Calculated properties

Calculations on rhombohedral B6As(10-11)/cubic C(110) with r²SCAN+rVV10 yield a shortest nearest-neighbor distance across the interface of 1.66 Å.
With r²SCAN+rVV10, we obtain for P6/mmm YSi2(11-20) on P63/mmc BaAgSb(10-10) a shortest nearest-neighbor distance across the interface of 2.40 Å and an interface dipole of 0.0428 eV.
Calculations on perovskite Ti3AlC(100)/orthorhombic PbZrO3(001) with r²SCAN+rVV10 yield a shortest nearest-neighbor distance across the interface of 1.95 Å and an interface dipole of 1.74 eV.
Calculations on cubic Cu3VS4(100)/rhombohedral KPrO2(10-14) with r²SCAN+rVV10 yield a shortest nearest-neighbor distance across the interface of 1.82 Å.
Calculations on Im-3m Mo(110) on Pnma YScO3(100) with r²SCAN+rVV10 yield a shortest nearest-neighbor distance across the interface of 2.22 Å and an interface dipole of 1.96 eV.
With r²SCAN+rVV10, we obtain for cubic ScAs(100)/cubic Ge(100) a shortest nearest-neighbor distance across the interface of 2.62 Å and an interface dipole of -0.43 eV.
With r²SCAN+rVV10, we obtain for tetragonal TaAs(001)/rhombohedral Ni3C(10-14) a shortest nearest-neighbor distance across the interface of 2.17 Å.
Calculations on tetragonal InGaSb2(001) [zincblende (100)]/zinc-blende AlSb(100), lattice match 2 with r²SCAN+rVV10 yield a distance between the closest film and substrate atoms of 2.66 Å.